Task: estimate the r2SCAN+rVV10 with independent particles and G0W0's gap, at 1064 nm result for zinc-blende InP (space group F-43m, No. 216).
Answer: double refraction at 1064 nm (if that is longer than the direct-gap wavelength) 0.000 and refractive index at 1064 nm (for photon energies below the direct gap) 3.15

Q: What does r2SCAN+rVV10 with independent particles and G0W0's gap, at 1064 nm give for NbTeI (space group R3m)?
A: The double refraction at 1064 nm (if that is longer than the direct-gap wavelength) is 1.146 and the refractive index at 1064 nm (for photon energies below the direct gap) is 4.06.